Simulation summary

amorphous Fe80B12Nb8; r2SCAN (remark: a learned potential made the glass); vibrational entropy at 300 K: 3.27 k_B per atom; zero-point energy: 43.6 meV/atom
Na4HgPu3S8 [R-3m]; r2SCAN; energy above hull: 29 meV/atom; cohesive energy: 3.99 eV/atom; states at Fermi level: 0.53 per eV per atom; unenhanced Sommerfeld coefficient: 19.8 mJ/(mol K²); density: 5.74 g/cm³; formation energy with spin-orbit coupling: -1.601 eV/atom
Zr₄CN₃ [Pmmm]; r2SCAN; lowest optical phonon at the zone centre (negative if imaginary): 139.1 cm⁻¹; mean linear thermal expansion coefficient at 300 K: 6.182 10⁻⁶/K; mean Grüneisen parameter at 300 K: 1.778; heat capacity at constant pressure at 300 K: 159.36 J/(mol K); entropy at 298.15 K: 148.64 J/(mol K)
strontium bismuth indium oxide Sr₂BiInO₆ [P2₁/c]; r2SCAN; vibrational entropy (50 K): 19 J/(mol K); vibrational entropy (100 K): 70 J/(mol K); vibrational entropy (200 K): 168 J/(mol K); vibrational entropy (298 K): 245 J/(mol K); vibrational entropy (600 K): 403 J/(mol K); vibrational entropy (1000 K): 526 J/(mol K)
intermetallic NdGa₂Al₂ [I4/mmm]; r2SCAN; isochoric heat capacity (50 K): 36.5 J/(mol K); isochoric heat capacity (100 K): 77.0 J/(mol K); isochoric heat capacity (200 K): 108.0 J/(mol K); isochoric heat capacity (298 K): 116.5 J/(mol K); isochoric heat capacity (600 K): 122.5 J/(mol K); isochoric heat capacity (1000 K): 124.0 J/(mol K)
intermetallic Ca₅Rh₂Bi [I4/mcm]; r2SCAN; energy above hull: 0.0 meV/atom; cohesive energy: 3.54 eV/atom; states at Fermi level: 0.45 per eV per atom; unenhanced Sommerfeld coefficient: 8.56 mJ/(mol K²); density: 4.63 g/cm³; formation energy with spin-orbit coupling: -0.585 eV/atom
hafnium gold carbide Hf₃Au₂C₂ [R-3m]; r²SCAN, quasi-harmonic to first order, at constant pressure, with the electrons' part, if any; heat capacity at constant pressure at 300 K by r2SCAN: 152.6 J/(mol K)
Ti₃O₃N₂ [Cm]; r2SCAN; isochoric heat capacity (50 K): 11.2 J/(mol K); isochoric heat capacity (100 K): 46.4 J/(mol K); isochoric heat capacity (200 K): 108.0 J/(mol K); isochoric heat capacity (298 K): 144.0 J/(mol K); isochoric heat capacity (600 K): 181.6 J/(mol K); isochoric heat capacity (1000 K): 192.8 J/(mol K)
a-Si₀.₇₅C₀.₁₇O₀.₀₈ (mass density 2.451 g cm⁻³); r²SCAN+rVV10 (remark: a learned potential made the glass); vibrational entropy at 300 K: 2.00 k_B per atom; zero-point energy: 75.6 meV/atom
Mn [Im-3m]; PBEsol+DMFT; electronic heat capacity coefficient γ: 12.17 mJ/(mol K²) [observed: Mn (I-43m): Sommerfeld coefficient 14 mJ/(mol K²) (low-temperature calorimetry)]
HfPdZn [P4/mmm]; r2SCAN; energy above hull: 37 meV/atom; cohesive energy: 4.53 eV/atom; states at Fermi level: 0.29 per eV per atom; unenhanced Sommerfeld coefficient: 2.04 mJ/(mol K²); density: 11.73 g/cm³; formation energy with spin-orbit coupling: -0.547 eV/atom
yttrium vanadium silicide YVSi [P4/nmm]; r2SCAN; energy above hull: 42 meV/atom; cohesive energy: 5.12 eV/atom; states at Fermi level: 0.41 per eV per atom; unenhanced Sommerfeld coefficient: 2.94 mJ/(mol K²); density: 4.89 g/cm³
vanadium tungsten telluride V₂WTe₆ [C2/m]; r²SCAN+rVV10; energy above hull: 131 meV/atom; cohesive energy: 3.97 eV/atom; states at Fermi level: 0.16 per eV per atom; unenhanced Sommerfeld coefficient: 3.33 mJ/(mol K²); density: 7.45 g/cm³; formation energy with spin-orbit coupling: -0.263 eV/atom
a-Te-Si (20 at.% Si, balance Te); r²SCAN+rVV10 (remark: a learned potential made the glass); vibrational entropy at 300 K: 5.48 k_B per atom; zero-point energy: 24.9 meV/atom
Ag₃Sn intermetallic; r2SCAN; volume change on forming from the elements: -5.20 %; heat of formation: -5.16 kJ/mol; energy above competing phases: -5.2 kJ/mol
amorphous Si58Al42 oxynitride with 28% N; r²SCAN+rVV10 (remark: a learned potential made the glass); vibrational entropy at 300 K: 1.50 k_B per atom; zero-point energy: 101 meV/atom
ScPtPdZn [I-4m2], (100) surface, 8.2 Å film; PBEsol+DMFT; electronic heat capacity coefficient γ: 4.172 mJ/(mol K²)
La2MgAu3Al4 [P-4m2]; r2SCAN; energy above hull: 20 meV/atom; cohesive energy: 4.15 eV/atom; states at Fermi level: 0.47 per eV per atom; unenhanced Sommerfeld coefficient: 11.0 mJ/(mol K²); density: 7.81 g/cm³; formation energy with spin-orbit coupling: -0.755 eV/atom
Co2PdSi2 [P4/mbm]; r2SCAN; energy above hull: 82 meV/atom; cohesive energy: 4.99 eV/atom; states at Fermi level: 0.47 per eV per atom; unenhanced Sommerfeld coefficient: 5.55 mJ/(mol K²); density: 8.06 g/cm³
Ba2Ag4Au3In [P-4m2]; r2SCAN; energy above hull: 76 meV/atom; cohesive energy: 3.21 eV/atom; states at Fermi level: 0.37 per eV per atom; unenhanced Sommerfeld coefficient: 8.8 mJ/(mol K²); density: 9.46 g/cm³; formation energy with spin-orbit coupling: -0.386 eV/atom
intermetallic NiPt₃Co₄ [C222]; PBEsol+DMFT; electronic heat capacity coefficient γ: 197.68 mJ/(mol K²)
intermetallic BaSrGa₄ [P6/mmm]; r2SCAN; energy above hull: 2 meV/atom; cohesive energy: 3.12 eV/atom; states at Fermi level: 0.50 per eV per atom; unenhanced Sommerfeld coefficient: 7.02 mJ/(mol K²); density: 5.12 g/cm³
potassium lithium fluoride K₃Li₂F₇ [P2/m]; r2SCAN; energy above hull: 41 meV/atom; cohesive energy: 3.52 eV/atom; states at Fermi level: 0.39 per eV per atom; unenhanced Sommerfeld coefficient: 10.9 mJ/(mol K²); density: 2.68 g/cm³
scandium hafnium nitride Sc₂Hf₃N₄ [P-3m1]; r2SCAN; energy above hull: 11 meV/atom; cohesive energy: 7.03 eV/atom; states at Fermi level: 0.34 per eV per atom; unenhanced Sommerfeld coefficient: 7.20 mJ/(mol K²); density: 9.84 g/cm³; formation energy with spin-orbit coupling: -1.886 eV/atom
intermetallic SrNi₂RuGa₄ [R-3m]; r2SCAN; energy above hull: 67 meV/atom; cohesive energy: 4.00 eV/atom; states at Fermi level: 0.47 per eV per atom; unenhanced Sommerfeld coefficient: 8.88 mJ/(mol K²); density: 7.13 g/cm³
Rb2GeS3 [C2/m]; r²SCAN+rVV10; isochoric heat capacity (50 K): 62.4 J/(mol K); isochoric heat capacity (100 K): 99.0 J/(mol K); isochoric heat capacity (200 K): 128.4 J/(mol K); isochoric heat capacity (298 K): 138.6 J/(mol K); isochoric heat capacity (600 K): 146.4 J/(mol K); isochoric heat capacity (1000 K): 148.8 J/(mol K)
intermetallic ZrTiZn₄ [F-43m], ε_biax = +0.75% in the (001) plane; PBEsol+DMFT; electronic heat capacity coefficient γ: 38.034 mJ/(mol K²)
Sr2Pd3Sb2 [P21/c]; r²SCAN+rVV10; energy above hull: 98 meV/atom; cohesive energy: 4.07 eV/atom; states at Fermi level: 0.16 per eV per atom; unenhanced Sommerfeld coefficient: 2.59 mJ/(mol K²); density: 6.97 g/cm³; formation energy with spin-orbit coupling: -0.810 eV/atom
zirconium niobium nitride Zr₃NbN₄ [Pmm2]; PBEsol+DMFT; electronic heat capacity coefficient γ: 7.240 mJ/(mol K²)
rubidium cobalt hydride RbCoH₃ [P6₃/mmc]; r2SCAN; energy above hull: 0.0 meV/atom; cohesive energy: 2.72 eV/atom; states at Fermi level: 0.05 per eV per atom; unenhanced Sommerfeld coefficient: 0.60 mJ/(mol K²); density: 3.59 g/cm³
YAu2 [I4/mmm]; PET-OMAD-S (machine-learned potential); lowest optical phonon at the zone centre (negative if imaginary): 80.98 cm⁻¹; mean linear thermal expansion coefficient at 300 K: 14.24 10⁻⁶/K; thermal expansion coefficient across the c axis at 300 K: 15.19 10⁻⁶/K; thermal expansion coefficient along the c axis at 300 K: 12.35 10⁻⁶/K; mean Grüneisen parameter at 300 K: 2.253; heat capacity at constant pressure at 300 K: 75.18 J/(mol K)
Fe5Ir [Amm2]; PBEsol+DMFT; electronic heat capacity coefficient γ: 26.766 mJ/(mol K²)